[r2SCAN] NbFeCoZn (space group F4̄3m, cubic) (remark: metallic, and in good metals electrons carry most of the heat): ratio of bulk to shear moduli (K/G) = 1.87, longitudinal sound velocity = 5.60 km/s, transverse acoustic velocity = 3.13 km/s, Debye sound velocity v_D = 3.49 km/s, Debye temperature θ_D = 439 K, amorphous limit of the lattice thermal conductivity = 1.2 W/m·K
[r²SCAN+rVV10] Sc₄GeBiTe₂ (space group P2/m, monoclinic) (remark: metallic, and in good metals electrons carry most of the heat): ratio of bulk to shear moduli (K/G) = 1.61, longitudinal sound velocity = 4.62 km/s, transverse acoustic velocity = 2.69 km/s, Debye sound velocity v_D = 2.99 km/s, Debye temperature θ_D = 306 K, amorphous limit of the lattice thermal conductivity = 0.66 W/m·K
[r2SCAN] Ba₃Sr₃NbO₈ (space group R3̄m, rhombohedral) (remark: metallic, and in good metals electrons carry most of the heat): ratio of bulk to shear moduli (K/G) = 1.79, longitudinal sound velocity = 5.09 km/s, transverse acoustic velocity = 2.88 km/s, Debye sound velocity v_D = 3.20 km/s, Debye temperature θ_D = 357 K, amorphous limit of the lattice thermal conductivity = 0.85 W/m·K
[r2SCAN] Sr₄ZnIn₃ (space group P4/mmm, tetragonal) (remark: metallic, and in good metals electrons carry most of the heat): ratio of bulk to shear moduli (K/G) = 1.55, longitudinal sound velocity = 3.39 km/s, transverse acoustic velocity = 2.00 km/s, Debye sound velocity v_D = 2.21 km/s, Debye temperature θ_D = 206 K, amorphous limit of the lattice thermal conductivity = 0.40 W/m·K
[r²SCAN+rVV10] AgGe₂Te₃ (space group Immm, orthorhombic) (remark: metallic, and in good metals electrons carry most of the heat): ratio of bulk to shear moduli (K/G) = 2.24, longitudinal sound velocity = 3.72 km/s, transverse acoustic velocity = 1.97 km/s, Debye sound velocity v_D = 2.20 km/s, Debye temperature θ_D = 224 K, amorphous limit of the lattice thermal conductivity = 0.50 W/m·K
[r2SCAN] Mg₂HfSnO₆ (space group R3, rhombohedral): ratio of bulk to shear moduli (K/G) = 1.76, longitudinal sound velocity = 6.87 km/s, transverse acoustic velocity = 3.91 km/s, Debye sound velocity v_D = 4.34 km/s, Debye temperature θ_D = 577 K, amorphous limit of the lattice thermal conductivity = 1.6 W/m·K
[r²SCAN+rVV10] potassium oxopentachlororhenate(V) (space group Pnma, orthorhombic): ratio of bulk to shear moduli (K/G) = 1.81, longitudinal sound velocity = 3.10 km/s, transverse acoustic velocity = 1.75 km/s, Debye sound velocity v_D = 1.94 km/s, Debye temperature θ_D = 201 K, amorphous limit of the lattice thermal conductivity = 0.44 W/m·K
[r2SCAN] Hf₄SbAs₂P (space group P6̄m2, hexagonal) (remark: metallic, and in good metals electrons carry most of the heat): ratio of bulk to shear moduli (K/G) = 1.85, longitudinal sound velocity = 4.66 km/s, transverse acoustic velocity = 2.61 km/s, Debye sound velocity v_D = 2.90 km/s, Debye temperature θ_D = 317 K, amorphous limit of the lattice thermal conductivity = 0.74 W/m·K
[r2SCAN] Ca₃Ni₂Sn₃ (space group C2/m, monoclinic) (remark: metallic, and in good metals electrons carry most of the heat): ratio of bulk to shear moduli (K/G) = 2.01, longitudinal sound velocity = 3.99 km/s, transverse acoustic velocity = 2.18 km/s, Debye sound velocity v_D = 2.43 km/s, Debye temperature θ_D = 253 K, amorphous limit of the lattice thermal conductivity = 0.57 W/m·K
[r2SCAN] YPd₄Cu₃ (space group P4/mmm, tetragonal) (remark: metallic, and in good metals electrons carry most of the heat): ratio of bulk to shear moduli (K/G) = 3.13, longitudinal sound velocity = 4.58 km/s, transverse acoustic velocity = 2.17 km/s, Debye sound velocity v_D = 2.44 km/s, Debye temperature θ_D = 295 K, amorphous limit of the lattice thermal conductivity = 0.82 W/m·K
[r2SCAN] Pd₄PtZn₅ (space group P4/mmm, tetragonal) (remark: metallic, and in good metals electrons carry most of the heat): ratio of bulk to shear moduli (K/G) = 2.62, longitudinal sound velocity = 4.75 km/s, transverse acoustic velocity = 2.39 km/s, Debye sound velocity v_D = 2.68 km/s, Debye temperature θ_D = 331 K, amorphous limit of the lattice thermal conductivity = 0.91 W/m·K
[r²SCAN+U] SrV₃O₈ (space group C2/m, monoclinic): ratio of bulk to shear moduli (K/G) = 1.68, longitudinal sound velocity = 5.48 km/s, transverse acoustic velocity = 3.16 km/s, Debye sound velocity v_D = 3.51 km/s, Debye temperature θ_D = 432 K, amorphous limit of the lattice thermal conductivity = 1.1 W/m·K
[r2SCAN] IrCu4Zn5 (space group P4/mmm) (remark: metallic, and in good metals electrons carry most of the heat): ratio of bulk to shear moduli (K/G) = 2.81, longitudinal sound velocity = 4.65 km/s, transverse acoustic velocity = 2.28 km/s, Debye sound velocity v_D = 2.57 km/s, Debye temperature θ_D = 328 K, amorphous limit of the lattice thermal conductivity = 0.94 W/m·K
[r²SCAN+U] V₈O₁₅ (space group P1̄, triclinic): ratio of bulk to shear moduli (K/G) = 2.03, longitudinal sound velocity = 8.60 km/s, transverse acoustic velocity = 4.69 km/s, Debye sound velocity v_D = 5.23 km/s, Debye temperature θ_D = 721 K, amorphous limit of the lattice thermal conductivity = 2.1 W/m·K
[r2SCAN] Lu₂Ni₃Si₅ (space group Ibam, orthorhombic) (remark: metallic, and in good metals electrons carry most of the heat): ratio of bulk to shear moduli (K/G) = 1.92, longitudinal sound velocity = 5.73 km/s, transverse acoustic velocity = 3.18 km/s, Debye sound velocity v_D = 3.54 km/s, Debye temperature θ_D = 434 K, amorphous limit of the lattice thermal conductivity = 1.1 W/m·K
[r²SCAN+rVV10] C₄H₆N₄ (space group C2/c, monoclinic): ratio of bulk to shear moduli (K/G) = 3.38, longitudinal sound velocity = 3.89 km/s, transverse acoustic velocity = 1.79 km/s, Debye sound velocity v_D = 2.02 km/s, Debye temperature θ_D = 296 K, amorphous limit of the lattice thermal conductivity = 1.0 W/m·K
[r2SCAN] sodium hydrazinidoborane (space group P2₁/c, monoclinic): ratio of bulk to shear moduli (K/G) = 2.25, longitudinal sound velocity = 4.67 km/s, transverse acoustic velocity = 2.47 km/s, Debye sound velocity v_D = 2.76 km/s, Debye temperature θ_D = 396 K, amorphous limit of the lattice thermal conductivity = 1.2 W/m·K
[r²SCAN+rVV10] BaAu2InSe4 (space group I222) (remark: metallic, and in good metals electrons carry most of the heat): ratio of bulk to shear moduli (K/G) = 2.88, longitudinal sound velocity = 2.85 km/s, transverse acoustic velocity = 1.39 km/s, Debye sound velocity v_D = 1.56 km/s, Debye temperature θ_D = 155 K, amorphous limit of the lattice thermal conductivity = 0.35 W/m·K
[r²SCAN+rVV10] C₂₂H₂₂CoN₈O₆S₂ (space group P1̄, triclinic): ratio of bulk to shear moduli (K/G) = 1.97, longitudinal sound velocity = 3.73 km/s, transverse acoustic velocity = 2.05 km/s, Debye sound velocity v_D = 2.29 km/s, Debye temperature θ_D = 314 K, amorphous limit of the lattice thermal conductivity = 0.93 W/m·K
[r2SCAN] TiTaCo (space group Fmmm) (remark: metallic, and in good metals electrons carry most of the heat): ratio of bulk to shear moduli (K/G) = 4.16, longitudinal sound velocity = 4.78 km/s, transverse acoustic velocity = 2.04 km/s, Debye sound velocity v_D = 2.31 km/s, Debye temperature θ_D = 279 K, amorphous limit of the lattice thermal conductivity = 0.81 W/m·K
[r2SCAN] AgCuMgF₆ (space group P3̄1c, trigonal): ratio of bulk to shear moduli (K/G) = 3.31, longitudinal sound velocity = 4.56 km/s, transverse acoustic velocity = 2.12 km/s, Debye sound velocity v_D = 2.38 km/s, Debye temperature θ_D = 304 K, amorphous limit of the lattice thermal conductivity = 0.90 W/m·K
[r²SCAN+rVV10] Cs₂BaThS₄ (space group P2/m, monoclinic): ratio of bulk to shear moduli (K/G) = 1.87, longitudinal sound velocity = 3.70 km/s, transverse acoustic velocity = 2.07 km/s, Debye sound velocity v_D = 2.30 km/s, Debye temperature θ_D = 212 K, amorphous limit of the lattice thermal conductivity = 0.42 W/m·K
[r2SCAN] Ca₂SiN₂ (space group Cmce, orthorhombic) (remark: metallic, and in good metals electrons carry most of the heat): ratio of bulk to shear moduli (K/G) = 1.80, longitudinal sound velocity = 7.27 km/s, transverse acoustic velocity = 4.10 km/s, Debye sound velocity v_D = 4.56 km/s, Debye temperature θ_D = 549 K, amorphous limit of the lattice thermal conductivity = 1.4 W/m·K
[r²SCAN+U] KFe3(SO4)2(OH)6 (space group R-3m): ratio of bulk to shear moduli (K/G) = 1.35, longitudinal sound velocity = 5.84 km/s, transverse acoustic velocity = 3.56 km/s, Debye sound velocity v_D = 3.94 km/s, Debye temperature θ_D = 540 K, amorphous limit of the lattice thermal conductivity = 1.5 W/m·K